Computed values

We ran VASP (PBEsol with hybrid band edges) on GaSb, doped with 10^20.2 cm⁻³ Zn, grown at 700 °C with anion share 0.6 and 10^−3 bar of hydrogen, annealed at 350 °C (remark: in holes, at the solubility limit) and found that its log10 of the doping limit in cm⁻³ is 20.36.
When the cesium rubidium iodide CsRbI3 (Cm) is calculated with r2SCAN+rVV10, the heat of formation is -1.34 eV per atom.